Calculated properties

zinc nickel oxide Zn₂Ni₂O₅ (#12) | r2SCAN+U | site magnetic moment (max.) 1.66 Bohr magnetons | energy gain of the FM state over the most stable alternative spin configuration -1.7 meV per magnetic atom
FeInHf2O6 (Pc) | r2SCAN+U | site magnetic moment (max.) 3.42 Bohr magnetons | saturation magnetisation μ_0M_s 0.00 T | energy gain of the FM state over the most stable alternative spin configuration -27 meV per magnetic atom
TiFeAl intermetallic (#63) | r²SCAN | site magnetic moment (max.) 2.30 Bohr magnetons | saturation magnetisation μ_0M_s 0.30 T | abs((N_↑ − N_↓)/(N_↑ + N_↓)) at EF 2 %
MoF4 (Fdd2) | r2SCAN+U | site magnetic moment (max.) 0.99 Bohr magnetons | saturation magnetisation μ_0M_s 0.00 T | energy gain of the FM state over the most stable alternative spin configuration -21 meV per magnetic atom
magnesium ruthenium oxide Mg₆RuO₈ (#225) | r²SCAN | site magnetic moment (max.) 1.15 Bohr magnetons | saturation magnetisation μ_0M_s 0.00 T
FeScSb₂O₆ (#2) | r2SCAN+U+rVV10 | site magnetic moment (max.) 3.97 Bohr magnetons | saturation magnetisation μ_0M_s 0.00 T | energy gain of the FM state over the most stable alternative spin configuration -6 meV per magnetic atom
Fe3B5 (P21/m) | r²SCAN (remark: the magnetic order is undecided) | site magnetic moment (max.) 1.97 Bohr magnetons | saturation magnetisation μ_0M_s 0.76 T | abs((N_↑ − N_↓)/(N_↑ + N_↓)) at EF 21 % | energy gain of the FM state over the most stable alternative spin configuration 0.0 meV per magnetic atom
holmium vanadium carbide Ho₂V₂C₃ (#12) | r²SCAN (remark: 4f moments left out) | site magnetic moment (max.) 0.68 Bohr magnetons | saturation magnetisation μ_0M_s 0.00 T | abs((N_↑ − N_↓)/(N_↑ + N_↓)) at EF 0.00 % | energy gain of the FM state over the most stable alternative spin configuration -5 meV per magnetic atom